First-principles data

formula  space group  theory  Ni quadrupolar coupling magnitude [MHz]  highest NQR transition frequency for Ni [MHz]  electric field gradient (EFG) Vzz at zinc nuclei [×10²¹ V/m²]  zinc electric field gradient (EFG) asymmetry parameter  Zn quadrupolar coupling magnitude [MHz]  highest NQR transition frequency for Zn [MHz]
Co2 N1 Ni1 Zn1  P4/mmm, no. 123  r2SCAN meta-GGA  13.5  6.77  -0.66  0.00  1.96  0.587